First-principles data

Ga1 Lu1 O3 [P6_3cm, #185], temperature: 300, mass of: Ga, mass: 114.8 | Boltzmann equation in the hybrid HSE06, with Ga's mass set to 114.8 | average κL at 300 K (HSE06 BTE, one element's mass modified): 13.19 W/(m K) | largest eigenvalue of the κl tensor at 300 K (Peierls–Boltzmann equation, HSE06, mass of one species rescaled): 15.44 W/(m K) | phonon thermal conductivity κph in the lowest-κ direction at 300 K, from the Boltzmann equation with the HSE06 hybrid functional and a modified mass for one element: 12.06 W/(m K) | ratio of maximum to minimum directional lattice thermal conductivity at 300 K from the Boltzmann transport equation with HSE06 and a modified atomic mass for one element: 1.28 | HSE06-BTE mean phonon thermal conductivity κph at 300 K with no isotope disorder and the mass of one element substituted: 13.40 W/(m K) | mean relative phonon linewidth at 300 K (BTE, HSE06, one element's mass changed): 2.20 %